Simulation summary

Ca6CoNiTi2O12 (R32) / DFT-LDA (remark: another spin order may be lower) / magnetic moment per formula unit: 5.00 μB
zirconium vanadium nitride Zr2VN3 (Immm) / HSE06 hybrid DFT (remark: other calculations of this phase find no net moment) / total magnetic moment per formula unit: 2.23 μB
intermetallic Sr2Rh3Pt (R-3m) / r2SCAN meta-GGA / total magnetic moment: 0.2 μB/formula unit
YCo2B2C (I4/mmm) / DFT (PBE) / net magnetic moment per formula unit: 0.00 μB
Ba2AlGeSi2 (P-6m2) / DFT (PBEsol) / magnetic moment: 0.00 μB per formula unit
lutetium hafnium nitride LuHf2N2 (P-3m1) / r2SCAN meta-GGA / total spin moment per formula unit: 0.47 μB
La3SiSb (Pnma) / r2SCAN+rVV10 (remark: the magnetic order is undecided) / magnetic moment per formula unit: 1.0 μB
hafnium titanium chromium nitride Hf3Ti3Cr2N8 (Immm) / SCAN (remark: another spin order may be lower) / magnetic moment per formula unit: 5.37 μB
intermetallic Zr3Tc2Zn (P4/mmm) / r2SCAN meta-GGA / magnetic moment per formula unit: 0.00 μB
MgSb2O5 (P-1) / r2SCAN meta-GGA / net magnetic moment per formula unit: 0.00 μB
La2Hg2Cd12Zn3 (R-3m) / r2SCAN meta-GGA / total spin moment: 0.00 μB per formula unit
Cr3AsS7 (R3) / r2SCAN meta-GGA / magnetic moment: 9.00 μB per formula unit
intermetallic MnAl (Pm-3m) / rSCAN (remark: another spin order may be lower) / net magnetic moment: 3.24 μB per formula unit
In4C3 (R-3m) / r2SCAN meta-GGA / total magnetic moment per formula unit: 0.00 μB
C2S4F2 (P-1) / PBE+D3 / magnetic moment per formula unit: 0.00 μB
yttrium indium oxide Y4In2O (P21/m) / r2SCAN meta-GGA (remark: the magnetic order is undecided) / total magnetic moment: 0.25 μB/formula unit
magnesium rhodium iridium oxide Mg2RhIrO6 (R3) / r2SCAN meta-GGA / magnetic moment per formula unit: 2.0 μB
Mn3FeB3C (Pm) / AM05 (remark: another spin order may be lower) / magnetic moment: 6.31 μB per formula unit
magnesium chromium tin chloride MgCrSnCl6 (Cc) / r2SCAN+U+rVV10 / net magnetic moment: 4.00 μB/formula unit
SbCl3F2 (P63/mmc) / r2SCAN+D4 / total spin moment per formula unit: 0.00 μB
intermetallic Sc3Pt5 (P-62m) / r2SCAN meta-GGA / net magnetic moment per formula unit: 0.00 μB
Na3LiIrO4 (P-1) / r2SCAN meta-GGA / total magnetic moment: 0.00 μB/formula unit
intermetallic Fe2CuAl (I4/mmm) / DFT (PBE) / total magnetic moment: 4.61 μB per formula unit
intermetallic CoCuPt8 (Cmmm) / PBEsol+SOC (remark: another spin order may be lower) / net moment per formula unit: 2.95 μB
Co2GeSi (Pmn21) / DFT-LDA / total spin moment per formula unit: 0.00 μB
lithium silver vanadium oxide Li2Ag2VO4 (Amm2) / PBE+U / net magnetic moment: 0.00 μB/formula unit
MgGa2SiP4 (I-42m) / r2SCAN meta-GGA / magnetic moment: 0.00 μB per formula unit
intermetallic MnPd2Ga (Fm-3m) / r2SCAN+rVV10 (remark: another spin order may be lower) / total spin moment: 4.35 μB per formula unit
MnNi5Al4 (P4/mmm) / PBEsol+SOC / total magnetic moment per formula unit: 4.18 μB
intermetallic MoPt9In2 (P4/mmm) / r2SCAN meta-GGA / net moment: 0.00 μB/formula unit
MnFe2Co2 (Cmcm) / DFT (PBE) / total spin moment: 0.00 μB per formula unit
Ni2SiO4 (Fd-3m) / r2SCAN+U / total magnetic moment: 0.00 μB/formula unit